Computed values

AgAu3Zn8 (space group Fmmm) by r2SCAN => reflectance at a wavelength of 450 nm 61 %, reflectance at a wavelength of 550 nm 79 %, reflectance at a wavelength of 633 nm 81 %, reflectance at a wavelength of 650 nm 81 %
α-NaOH by r2SCAN+rVV10 (remark: elastically unstable) => single-crystal elastic constant C11 96.4 GPa, single-crystal elastic constant C12 11.1 GPa, single-crystal elastic constant C13 27.3 GPa, single-crystal elastic constant C22 39.6 GPa, single-crystal elastic constant C23 12.3 GPa, single-crystal elastic constant C33 98.4 GPa
CaMgGe2O6 (space group C2/c), holes by HSE06 with spin–orbit coupling => S (900 K, doping 1e+18 cm⁻³) 800 uV/K, S (900 K, doping 1e+19 cm⁻³) 602 uV/K, S (900 K, doping 1e+20 cm⁻³) 404 uV/K, S (900 K, doping 1e+21 cm⁻³) 208 uV/K
Bi2(SO4)3 (space group R-3), n-type conduction by HSE06 with spin–orbit coupling => S (900 K, doping 1e+18 cm⁻³) -725 uV/K, S (900 K, doping 1e+19 cm⁻³) -527 uV/K, S (900 K, doping 1e+20 cm⁻³) -328 uV/K, S (900 K, doping 1e+21 cm⁻³) -123 uV/K
Y5Bi (space group Cmmm) by r2SCAN => reflectance at a wavelength of 450 nm 47 %, reflectance at a wavelength of 550 nm 46 %, reflectance at a wavelength of 633 nm 50 %, reflectance at a wavelength of 650 nm 51 %
(100) W5Ag3 surface (space group Immm), 8.3 Å thin film by r2SCAN => mean nearest-neighbour (NN) spacing 2.604 Å, geometric slab thickness excluding atomic radii 7.137 Å, minimum interatomic distance 2.480 Å
La0.5Mg0.5O0.91N0.23 on GaN by r2SCAN with hybrid band edges (remark: a learned potential made the glass) => valence band offset (barrier for holes) -0.678 eV
BaZn2F6 (space group C2/m) by r2SCAN => single-crystal elastic constant C46 4.5 GPa
TiTaCo (space group Fmmm) by r2SCAN => theoretical bandgap 0.00 eV
(001) BaSrLaBiO6 surface (space group P-1), O termination above BaSr, O and O, from the bulk band edges by r2SCAN => E_vac − E_VBM 4.41 eV
CrZrSe3F (space group P-1) by r2SCAN+rVV10 => E_f -1.74 eV atom⁻¹
α-Ta(110)/cubic ZnS(110) contact by r2SCAN+rVV10 with HSE06 band edges (remark: this method failed a lab check: a barrier's change between two metals on one substrate) => Schottky barrier to the conduction band 0.700 eV, Schottky barrier to the valence band 2.70 eV; vs experiment: Ta on ZnS: Schottky barrier for electrons = 1.1 eV (300 K, n-type, highest reported value)
RbPO3 (space group P21/c), electrons by HSE06 with spin–orbit coupling => S (600 K, doping 1e+18 cm⁻³) -489 uV/K, S (600 K, doping 1e+19 cm⁻³) -294 uV/K, S (600 K, doping 1e+20 cm⁻³) -121 uV/K
KRu2O8 (space group C2/m) by HSE06 => theoretical bandgap Eg for a single spin orientation 3.68 eV
rutile PbO2, n-type conduction by r2SCAN with spin–orbit coupling (remark: The undoped crystal's own electrons and holes change the coefficient by 10 μV/K or more up to 10²⁰ per cm³ at 300 K, up to 10²⁰ at 600 K and up to 10²⁰ at 900 K, and the second set's often at heavier doping and lower temperature too. Those values hang on the overlap, and on giving electrons and holes the same relaxation time. r2SCAN can close a real gap. HSE06 gives these bands a gap of 0.07 eV) => S (300 K, doping 1e+18 cm⁻³) -26 uV/K, S (300 K, doping 1e+19 cm⁻³) -30 uV/K, S (300 K, doping 1e+20 cm⁻³) -48 uV/K
MgAu2Zn (space group Fm-3m) by r2SCAN => free-carrier plasma energy without interband screening 8.82 eV, plasmonic quality factor −ε1/ε2 at 633 nm 0.69, opaque-surface solar absorptance α_sol 17 %, T_lum (film thickness 10 nm) 17 %, average imaginary part of the interband relative permittivity (800–2500 nm) 26
C9H16O5 (space group P21) by r2SCAN+rVV10 shifted to the HSE06 gap => lowest photon energy with direct absorption coefficient α_dir ≥ 1 μm⁻¹ 7.60 eV, theoretical absorption onset relative to the band gap 0.33 eV, lowest photon energy with direct absorption coefficient α_dir ≥ 10 μm⁻¹ 8.26 eV, direct-transition absorption coefficient α(589 nm) 0.00 per μm, ideal solar conversion efficiency of a 0.5 micron thick PV cell without phonon-assisted absorption 0.0 %
ilmenite-type ZnTiO3, (0001) plane strained biaxially by +2% by MACE-MPA-0 (machine-learned potential) => strain energy per atom 9.797 meV/atom, mean in-plane stress σ∥ (positive = tensile) 7.205 GPa
Mg2Cd3SeTe4 (space group R3m), (11-20) surface, 4.5 Å film by r2SCAN => theoretical bandgap 2.70 eV
Chevrel MgMo6S8 by r2SCAN => ε1 at 633 nm 19, imaginary relative permittivity (2nk) at 633 nm 15
ScAuO2 (space group R-3m) by PBEsol+U => CBM effective mass 0.61 m_e
TiMo2GaC2 (space group P63/mmc) by r2SCAN => free-carrier plasma energy without interband screening 3.36 eV, lowest principal unscreened plasma frequency 2.09 eV, lowest-energy plasmon 22.73 eV, opaque-surface solar absorptance α_sol 47 %, T_lum (film thickness 10 nm) 24 %, hyperbolic window width 0.00 eV
La2ZrSe5 (space group Pnma) by r2SCAN+rVV10 => effective electron mass in the b direction 0.67 m_e, electron effective mass along c 0.86 m_e, electron effective mass along the a axis 1.1 m_e
LaY2Sn7 (space group Cmmm) by r2SCAN => free-carrier plasma energy without interband screening 4.29 eV, lowest principal unscreened plasma frequency 3.18 eV, lowest-energy plasmon 13.83 eV, plasmonic quality factor −ε1/ε2 at 633 nm 0.42, opaque-surface solar absorptance α_sol 31 %, T_lum (film thickness 10 nm) 18 %